First-principles data

## KFe2GeN (Cmcm)
r²SCAN+DMFT at 600 K with a fixed double counting results
share of the density of states projected onto magnetic ions at the poorer gap edge in dynamical mean-field theory (0 if there is no gap or a wide band sets it): 0.00 %

## Ti₄Fe₃Zn₅ (P6̄m2), double counting: fixed, bands: r2scan, kelvin: 600
r²SCAN+DMFT at 600 K with a fixed double counting results
share of the density of states projected onto magnetic ions at the poorer gap edge in dynamical mean-field theory (0 if there is no gap or a wide band sets it): 0.00 %

## ZnVN₂ (I4̄2d), double counting: fixed, bands: pbesol, kelvin: 600
PBEsol+DMFT at 600 K with a fixed double counting results
share of the density of states projected onto magnetic ions at the poorer gap edge in dynamical mean-field theory (0 if there is no gap or a wide band sets it): 0.00 %

## Ti3TaIn2C2 (P3m1)
r²SCAN+DMFT at 600 K with a fixed double counting results
share of the density of states projected onto magnetic ions at the poorer gap edge in dynamical mean-field theory (0 if there is no gap or a wide band sets it): 0.00 %

## Cs2V3O8 (P4bm)
r²SCAN+DMFT at 600 K results
share of the density of states projected onto magnetic ions at the poorer gap edge in dynamical mean-field theory (0 if there is no gap or a wide band sets it): 13 %

## TiCo5 (Cmmm)
PBEsol+DMFT at 600 K with a fixed double counting results
share of the density of states projected onto magnetic ions at the poorer gap edge in dynamical mean-field theory (0 if there is no gap or a wide band sets it): 0.00 %

## MnBe₃ (R3̄m)
PBEsol+DMFT at 600 K with a fixed double counting results
share of the density of states projected onto magnetic ions at the poorer gap edge in dynamical mean-field theory (0 if there is no gap or a wide band sets it): 0.00 %
mean long-time local moment on manganese in dynamical mean-field theory: 1.78 Bohr magnetons

## Mg2Ni7 (C2/m)
PBEsol+DMFT at 600 K with a fixed double counting results
share of the density of states projected onto magnetic ions at the poorer gap edge in dynamical mean-field theory (0 if there is no gap or a wide band sets it): 0.00 %